First-principles data

crystal & symmetry & case & theory & result \\
\hline
LaB$_4$ & No. 127 & - & r²SCAN+D3 & formation enthalpy -0.64 eV per atom \\
Ge$_2$SiS$_4$ & No. 14 & S on the Si site (SSi), defect formation energy minimized over growth conditions & r²SCAN+rVV10 with HSE06 band edges & ΔE$_f$(q = +2) with the Fermi energy at the VBM 1.29 eV; ΔE$_f$(q = +1) with the Fermi energy at the VBM 2.59 eV; ΔE$_f$(q = 0) with the Fermi energy at the VBM 3.02 eV; ΔE$_f$(q = -1) with the Fermi energy at the VBM 4.15 eV; ΔE$_f$(q = -2) with the Fermi energy at the VBM 5.83 eV \\
ordered Y$_5$GaTe$_{0.5}$S$_{3.5}$ & No. 6 & - & DFT (PBEsol) & volume per atom 22.1 Å3/atom \\
Fe$_8$Co & No. 139 & - & r2SCAN meta-GGA & dω/dP of the highest-frequency phonon 2.6 cm-1/GPa; −∂ln ν/∂ln V for the topmost phonon mode 1.63; minimum Grüneisen coefficient of vibrational modes with wavenumbers of at least 50 cm-1 1.4; K 182 GPa \\
ordered BeGe$_{0.5}$Si$_{0.5}$As$_2$ & No. 82 & Li atom occupying a Be lattice site (LiBe), 2c position, (x, y, z) = (0, 0.5, 0.25), growth chemical potentials minimizing the defect's E$_{form}$ & r²SCAN with HSE06 band edges & ΔE$_f$(q = 0) with the Fermi energy at the VBM 1.30 eV; ΔE$_f$(q = -1) with the Fermi energy at the VBM 1.34 eV \\
hexagonal Nb$_2$AlC(0001) on rhombohedral CaSnF$_6$(01$\bar{1}$2) & - & - & r²SCAN+rVV10 & closest atomic contact across the interface 2.02 angstrom; interfacial dipole 0.789 eV \\
PtSnSe$_4$ & No. 12 & at T = 600 K & r²SCAN+rVV10 & κ$_L$ along a in a single 100 nm grain 0.72 W m⁻¹ K⁻¹; κ$_L$ along b in a single 100 nm grain 7.8 W m⁻¹ K⁻¹; lattice thermal conductivity κ$_L$ of an individual 100 nm crystallite along the c axis 6.5 W m⁻¹ K⁻¹ \\
ordered SiS$_{1.5}$Se$_{0.5}$ & No. 1 & P1 atomic arrangement & HSE06+D3 & theoretical energy band gap 3.73 eV \\